Calculated properties

Task: estimate the DFT-PBEsol result for barium copper oxide (BaCu2O4) in I4_1/a.
Answer: lowest optical phonon at the zone centre (negative if imaginary) 107.0 cm⁻¹

Q: What does GFN1-xTB (tight binding) give for Ga3AlBAs5 in R3m?
A: The lowest optical phonon at the zone centre (negative if imaginary) is 32.27 cm⁻¹.

Task: estimate the DFT-r2SCAN result for zinc blende ZnS in F-43m (under biaxial strain of +1.6% in the (110) plane, other dimensions fixed).
Answer: lowest optical phonon at the zone centre (negative if imaginary) 254.9 cm⁻¹

Task: estimate the DFT-PBEsol result for scandium indium aluminum nitride (Sc2InAl2N5) in R-3m (biaxial ε∥ = -3.6%, (0001) plane).
Answer: lowest optical phonon at the zone centre (negative if imaginary) 105.9 cm⁻¹, mean lattice thermal conductivity at 300 K 21.46 W/(m K), lattice thermal conductivity across the c axis at 300 K 26.75 W/(m K), lattice thermal conductivity along the c axis at 300 K 10.88 W/(m K) and mean lattice thermal conductivity at 300 K with a single isotope of each element 21.48 W/(m K)

Q: What does DFT-PBEsol give for Th2N2Se in P-3m1 ([1-100] axis strained uniaxially by -2%)?
A: The lowest optical phonon at the zone centre (negative if imaginary) is 99.53 cm⁻¹, the mean electronic relative permittivity is 8.387 and the long-wavelength refractive index (mean over directions) is 2.896.

Task: estimate the DFT-PBEsol result for magnesium mercury zinc oxide (Mg2HgZn3O6) in P3m1.
Answer: lowest optical phonon at the zone centre (negative if imaginary) 21.21 cm⁻¹

Task: estimate the MACE-MPA-0 (machine-learned potential) result for the Ti-Au-Ni-Al compound Ti2AuNi3Al2 in P-4m2.
Answer: lowest optical phonon at the zone centre (negative if imaginary) 43.40 cm⁻¹

Q: What does DFT-PBEsol give for Cs2CaCd2Se4 in C2/m (-1% biaxial strain in the (010) plane)?
A: The lowest optical phonon at the zone centre (negative if imaginary) is 44.26 cm⁻¹, the mean electronic relative permittivity is 5.479 and the long-wavelength refractive index (mean over directions) is 2.341.

Task: estimate the DFT-r2SCAN result for zinc blende cobalt mononitride ([110] axis strained uniaxially by -4.5%).
Answer: lowest optical phonon at the zone centre (negative if imaginary) 627.3 cm⁻¹

Q: What does DFT-r2SCAN give for aluminum arsenate in P2_1?
A: The lowest optical phonon at the zone centre (negative if imaginary) is 14.15 cm⁻¹.

Task: estimate the SG4 result for titanium molybdenum nitride (TiMoN) in P4/nmm.
Answer: lowest optical phonon at the zone centre (negative if imaginary) 138.1 cm⁻¹

Task: estimate the DFT-PBEsol result for Mg6Ga3Si2Ge in C2 (under biaxial strain of -2.4% in the (001) plane, other dimensions fixed).
Answer: lowest optical phonon at the zone centre (negative if imaginary) 77.58 cm⁻¹

Task: estimate the DFT-r2SCAN result for ZnIn4N4S in R3m.
Answer: lowest optical phonon at the zone centre (negative if imaginary) 43.36 cm⁻¹

Q: What does DFT-PBEsol give for Ru2NiPtO8 in Immm?
A: The lowest optical phonon at the zone centre (negative if imaginary) is 124.0 cm⁻¹.

Task: estimate the DFT-r2SCAN result for zirconium niobium carbide (ZrNb2C2) in Immm.
Answer: lowest optical phonon at the zone centre (negative if imaginary) 166.0 cm⁻¹

Task: estimate the PET-MAD-S 1.6 (machine-learned potential) result for FrCs4HBr4 in I4/m ([100] axis strained uniaxially by +1.5%).
Answer: lowest optical phonon at the zone centre (negative if imaginary) -29.13 cm⁻¹